First-principles data

DFT (PBEsol) run on WPt2Co [Cmmm] finished: unit cell volume (8 atoms) = 112.4 Å³
DFT (PBEsol) run on rhombohedral InGa4Al2As7 [R3m, #160] finished: cell volume (hexagonal axes) = 988.5 Å³, number of atoms in the cell = 42
r2SCAN meta-GGA run on AlSb finished: cell volume (Z = 4) = 236.4 Å³
r2SCAN meta-GGA run on monoclinic YHfF7 [P21, #4] finished: conventional cell volume (Z = 2) = 276.5 Å³
MACE-MPA-0+D3(BJ) (machine-learned potential) run on monoclinic LaAlNb2O8 [C2, #5] finished: cell volume (24 atoms) = 315.6 Å³, volume per atom = 13.15 Å³
PBE+D3(BJ) run on 3R-WS2 [R3m, #160] finished: conventional cell volume (hexagonal axes, Z = 3) = 156.3 Å³
DFT (PBEsol) run on trigonal BeCdZnSe3 [P3m1, #156] finished: volume of the unit cell = 134.0 Å³, number of atoms in the cell = 6, volume per atom = 22.33 Å³
HSE06 hybrid DFT run on monoclinic Ba3Sr3Bi2SbCl3 [Cm, #8] finished: conventional cell volume = 932.0 Å³, number of atoms in the cell = 24
r2SCAN meta-GGA run on Mg2BiSbO6 [R-3] finished: volume of the conventional unit cell (hexagonal axes) = 394.8 Å³, number of atoms in the cell = 30, volume per atom = 13.16 Å³
DFT (PBE) run on orthorhombic HfNbN2 [Pmmn, #59] finished: unit cell volume (Z = 2) = 89.90 Å³
HISS run on NaCl-type HgTe finished: conventional cell volume (Z = 4) = 221.9 Å³
r2SCAN+rVV10 run on rhombohedral LaMnAsO [R-3m, #166] finished: unit cell volume (hexagonal axes, 24 atoms) = 471.4 Å³
rev-vdW-DF2 run on monoclinic Sn2TeS2 [C2/m, #12] finished: unit cell volume (20 atoms) = 522.5 Å³
r2SCAN+rVV10 run on tetragonal MgGaAl2 [P4/mmm, #123] finished: unit-cell volume = 68.52 Å³, number of atoms in the cell = 4, volume per atom = 17.13 Å³
r2SCAN meta-GGA run on rhombohedral Sr3CdRhO6 [R-3c, #167] finished: cell volume (hexagonal axes) = 928.6 Å³, number of atoms in the cell = 66
DFT (PBEsol) run on CaAg4ZnGa2 [R-3m] finished: unit-cell volume (hexagonal axes) = 439.7 Å³, number of formula units Z = 3
HSE06 hybrid DFT run on Mg15CdO16 [P4/mmm] finished: volume of the conventional unit cell = 307.2 Å³, number of formula units Z = 1, volume per atom = 9.600 Å³
r2SCAN meta-GGA run on orthorhombic Nd2RuC4 [Ibam, #72] finished: conventional cell volume = 420.6 Å³, number of formula units Z = 4
DFT (PBEsol) run on tetragonal MgPd5Al4 [P4/mmm, #123] finished: unit-cell volume (Z = 1) = 144.3 Å³
r2SCANh run on 1:2 ordered perovskite Ba3ZnTa2O9 finished: unit cell volume (15 atoms) = 204.9 Å³, volume per atom = 13.66 Å³
r2SCAN+D3(BJ) run on orthorhombic BaZn2Sb2 [Pnma, #62] finished: volume of the conventional unit cell = 546.0 Å³, number of formula units Z = 4
PET-MAD-S 1.6+D3(BJ) (machine-learned potential) run on rhombohedral Li2AgBiBr6 [R3, #146] finished: unit cell volume (hexagonal axes) = 796.4 Å³, number of atoms in the cell = 30
r2SCAN meta-GGA run on monoclinic BaCoN3 [C2/m, #12] finished: conventional cell volume = 376.8 Å³, number of atoms in the cell = 20, volume per atom = 18.84 Å³
r2SCAN meta-GGA run on KIrCd3 [Pm-3m] finished: conventional cell volume = 142.3 Å³, number of formula units Z = 1, volume per atom = 28.46 Å³